Calculated properties

Formula; Space group; Theory; Largest shear thickness coupling k2 [%]; Largest clamped film e31f [C/m²]; Largest harvesting figure [GPa]
Bi1 Ga1 O2 S1; P4mm; DFT-r2SCAN; 19.6; 1.60; 9.0